First-principles data

tetragonal Zr$_2$NiAl$_8$ [#123] / DFT-r2SCAN / DOS within ~0.4 eV of E$_F$ 0.348 states/eV per atom
tetragonal Li$_2$Ni$_{13}$Au$_5$ [#82], dopants far apart / DFT (LDA) / DOS within ~0.4 eV of E$_F$ 1.395 states/eV per atom / spin polarization ratio near the Fermi energy -44.84 % / M$_{tot}$ per cell 5.688 μB / largest local spin magnetic moment μ$_{spin}$ 0.445 μB
monoclinic Nb$_2$Mo$_2$Cr$_6$CoNi [#10] / DFT (LDA) / DOS within ~0.4 eV of E$_F$ 1.211 states/eV per atom
hexagonal VCo$_3$ [#194], -3% (10$\bar{1}$0) biaxial strain / mBEEF / DOS within ~0.4 eV of E$_F$ 0.698 states/eV per atom